## GaTiSbO6 (P21/c)
r2SCAN+rVV10 results
cell volume V: 381.6 Å³
number of atoms in the cell: 36
volume per atom: 10.60 Å³

## ScHfON (P4/mmm)
r2SCAN results
cell volume V (Z = 1): 45.24 Å³